When In2HgTe2Se2 (space group P2) is calculated with DFT (r2SCAN), the cell volume (Z = 1) is 230.5 Å³ and the volume per atom is 32.92 Å³.